Computed values

Q: What does r²SCAN give for TiFePt6 in P4/mmm?
A: The plasma frequency is 3.08 eV, the rms Fermi velocity is 3.35 ×10⁵ m/s, the resistivity times mean free path is 19.5 ×10⁻¹⁶ Ω m², the lowest plasma frequency is 2.94 eV, the highest plasma frequency is 3.14 eV and the resistivity times mean free path along best axis is 18.5 ×10⁻¹⁶ Ω m².

Q: What does r²SCAN give for BaGaAl in P4/nmm?
A: The plasma frequency is 2.60 eV, the rms Fermi velocity is 6.79 ×10⁵ m/s, the resistivity times mean free path is 52.1 ×10⁻¹⁶ Ω m², the lowest plasma frequency is 0.97 eV, the highest plasma frequency is 3.11 eV and the resistivity times mean free path along best axis is 37.4 ×10⁻¹⁶ Ω m².

Q: What does r²SCAN give for ScTi5Zn6 in C2/m?
A: The plasma frequency is 2.22 eV, the rms Fermi velocity is 3.17 ×10⁵ m/s, the resistivity times mean free path is 33.2 ×10⁻¹⁶ Ω m², the lowest plasma frequency is 1.81 eV, the highest plasma frequency is 2.73 eV and the resistivity times mean free path along best axis is 24.3 ×10⁻¹⁶ Ω m².

Q: What does r²SCAN give for Ca6MgZn in I4/mmm?
A: The plasma frequency is 4.07 eV, the rms Fermi velocity is 5.00 ×10⁵ m/s, the resistivity times mean free path is 16.1 ×10⁻¹⁶ Ω m², the lowest plasma frequency is 4.00 eV, the highest plasma frequency is 4.22 eV and the resistivity times mean free path along best axis is 14.8 ×10⁻¹⁶ Ω m².

Q: What does r²SCAN give for Mg5HfPt6 in Cmmm?
A: The plasma frequency is 5.39 eV, the rms Fermi velocity is 8.92 ×10⁵ m/s, the resistivity times mean free path is 15.9 ×10⁻¹⁶ Ω m², the lowest plasma frequency is 3.74 eV, the highest plasma frequency is 7.29 eV and the resistivity times mean free path along best axis is 8.85 ×10⁻¹⁶ Ω m².

Task: estimate the r²SCAN result for MnCu5Au4 in C2/m.
Answer: plasma frequency 5.50 eV, rms Fermi velocity 7.64 ×10⁵ m/s, resistivity times mean free path 13.1 ×10⁻¹⁶ Ω m², lowest plasma frequency 5.41 eV, highest plasma frequency 5.58 eV and resistivity times mean free path along best axis 12.7 ×10⁻¹⁶ Ω m²

Task: estimate the r²SCAN result for LaRh2AsP in P4/nmm.
Answer: plasma frequency 3.42 eV, rms Fermi velocity 3.74 ×10⁵ m/s, resistivity times mean free path 16.8 ×10⁻¹⁶ Ω m², lowest plasma frequency 2.25 eV, highest plasma frequency 3.88 eV and resistivity times mean free path along best axis 13.3 ×10⁻¹⁶ Ω m²

Q: What does r2SCAN+U give for NiSeO2 in Pm?
A: The plasma frequency is 2.62 eV, the rms Fermi velocity is 5.94 ×10⁵ m/s, the resistivity times mean free path is 44.9 ×10⁻¹⁶ Ω m², the lowest plasma frequency is 0.11 eV, the highest plasma frequency is 4.49 eV and the resistivity times mean free path along best axis is 15.4 ×10⁻¹⁶ Ω m².

Task: estimate the r²SCAN result for LaRhGeN in P4/nmm.
Answer: plasma frequency 3.59 eV, rms Fermi velocity 5.05 ×10⁵ m/s, resistivity times mean free path 19.8 ×10⁻¹⁶ Ω m², lowest plasma frequency 3.55 eV, highest plasma frequency 3.65 eV and resistivity times mean free path along best axis 19.7 ×10⁻¹⁶ Ω m²

Q: What does r²SCAN give for Co3GeSb5 in P2/m?
A: The plasma frequency is 2.48 eV, the rms Fermi velocity is 6.39 ×10⁵ m/s, the resistivity times mean free path is 52.9 ×10⁻¹⁶ Ω m², the lowest plasma frequency is 0.83 eV, the highest plasma frequency is 3.91 eV and the resistivity times mean free path along best axis is 21.7 ×10⁻¹⁶ Ω m².

Task: estimate the r²SCAN result for Y5As4S in Immm.
Answer: plasma frequency 3.44 eV, rms Fermi velocity 7.71 ×10⁵ m/s, resistivity times mean free path 33.0 ×10⁻¹⁶ Ω m², lowest plasma frequency 3.21 eV, highest plasma frequency 3.66 eV and resistivity times mean free path along best axis 29.1 ×10⁻¹⁶ Ω m²

Task: estimate the r²SCAN result for YAu2ZnGa in I-4m2.
Answer: plasma frequency 6.29 eV, rms Fermi velocity 8.27 ×10⁵ m/s, resistivity times mean free path 10.7 ×10⁻¹⁶ Ω m², lowest plasma frequency 5.20 eV, highest plasma frequency 6.77 eV and resistivity times mean free path along best axis 9.27 ×10⁻¹⁶ Ω m²

Q: What does r²SCAN give for Sr5Ga3 in I4/mcm?
A: The plasma frequency is 1.69 eV, the rms Fermi velocity is 2.54 ×10⁵ m/s, the resistivity times mean free path is 47.6 ×10⁻¹⁶ Ω m², the lowest plasma frequency is 1.39 eV, the highest plasma frequency is 1.82 eV and the resistivity times mean free path along best axis is 42.8 ×10⁻¹⁶ Ω m².

Q: What does r²SCAN give for Ni5GaAl2 in I4/mmm?
A: The plasma frequency is 4.94 eV, the rms Fermi velocity is 4.20 ×10⁵ m/s, the resistivity times mean free path is 8.85 ×10⁻¹⁶ Ω m², the lowest plasma frequency is 4.20 eV, the highest plasma frequency is 5.27 eV and the resistivity times mean free path along best axis is 7.88 ×10⁻¹⁶ Ω m².

Q: What does r²SCAN give for MgTa3S6 in P6_322?
A: The plasma frequency is 2.53 eV, the rms Fermi velocity is 3.92 ×10⁵ m/s, the resistivity times mean free path is 30.4 ×10⁻¹⁶ Ω m², the lowest plasma frequency is 1.48 eV, the highest plasma frequency is 2.92 eV and the resistivity times mean free path along best axis is 23.3 ×10⁻¹⁶ Ω m².

Task: estimate the r²SCAN result for YNiAl6 in P4/mmm.
Answer: plasma frequency 4.39 eV, rms Fermi velocity 8.75 ×10⁵ m/s, resistivity times mean free path 23.5 ×10⁻¹⁶ Ω m², lowest plasma frequency 4.39 eV, highest plasma frequency 4.40 eV and resistivity times mean free path along best axis 21.4 ×10⁻¹⁶ Ω m²

Q: What does r²SCAN give for Mg4CuIn in C2/c?
A: The plasma frequency is 5.45 eV, the rms Fermi velocity is 8.44 ×10⁵ m/s, the resistivity times mean free path is 15.2 ×10⁻¹⁶ Ω m², the lowest plasma frequency is 4.96 eV, the highest plasma frequency is 5.83 eV and the resistivity times mean free path along best axis is 13.7 ×10⁻¹⁶ Ω m².

Task: estimate the r²SCAN result for SrGa4Al3 in P4/mmm.
Answer: plasma frequency 6.08 eV, rms Fermi velocity 11.2 ×10⁵ m/s, resistivity times mean free path 16.2 ×10⁻¹⁶ Ω m², lowest plasma frequency 2.87 eV, highest plasma frequency 7.17 eV and resistivity times mean free path along best axis 12.1 ×10⁻¹⁶ Ω m²

Task: estimate the r²SCAN result for SrAu2Ge in Cmcm.
Answer: plasma frequency 3.59 eV, rms Fermi velocity 5.61 ×10⁵ m/s, resistivity times mean free path 23.1 ×10⁻¹⁶ Ω m², lowest plasma frequency 2.67 eV, highest plasma frequency 4.50 eV and resistivity times mean free path along best axis 16.6 ×10⁻¹⁶ Ω m²

Q: What does r²SCAN give for ordered Zr0.5Ti0.5Cu in Fm-3m?
A: The plasma frequency is 3.84 eV, the rms Fermi velocity is 4.31 ×10⁵ m/s, the resistivity times mean free path is 15.6 ×10⁻¹⁶ Ω m² and the spin polarisation of current is -60 %.

Q: What does r²SCAN give for PtCu6Zn in P4/mmm?
A: The plasma frequency is 6.16 eV, the rms Fermi velocity is 7.92 ×10⁵ m/s, the resistivity times mean free path is 10.9 ×10⁻¹⁶ Ω m², the lowest plasma frequency is 6.03 eV, the highest plasma frequency is 6.42 eV and the resistivity times mean free path along best axis is 10.2 ×10⁻¹⁶ Ω m².

Q: What does r²SCAN give for Th2Hg in I4/mcm?
A: The plasma frequency is 3.97 eV, the rms Fermi velocity is 4.06 ×10⁵ m/s, the resistivity times mean free path is 13.8 ×10⁻¹⁶ Ω m², the lowest plasma frequency is 3.69 eV, the highest plasma frequency is 4.49 eV and the resistivity times mean free path along best axis is 11.7 ×10⁻¹⁶ Ω m².

Task: estimate the r²SCAN result for Sc2TaNbGe2 in P-4m2.
Answer: plasma frequency 3.39 eV, rms Fermi velocity 4.41 ×10⁵ m/s, resistivity times mean free path 20.3 ×10⁻¹⁶ Ω m², lowest plasma frequency 2.53 eV, highest plasma frequency 3.74 eV and resistivity times mean free path along best axis 17.4 ×10⁻¹⁶ Ω m²

Task: estimate the r²SCAN result for RuSbTe in Pmn2_1.
Answer: plasma frequency 2.83 eV, rms Fermi velocity 3.84 ×10⁵ m/s, resistivity times mean free path 24.1 ×10⁻¹⁶ Ω m², lowest plasma frequency 2.49 eV, highest plasma frequency 3.13 eV and resistivity times mean free path along best axis 18.5 ×10⁻¹⁶ Ω m²